{"formula": "CaBi2Al2O7", "sg": "R32", "xc": "r2SCAN", "unit-cell volume (hexagonal axes, Z = 3) [Å³]": 561.6, "volume per atom [Å³]": 15.60}
{"formula": "LiV2F6", "sg": "P321", "xc": "r²SCAN+U", "unit-cell volume [Å³]": 301.3, "number of atoms in the cell": 27}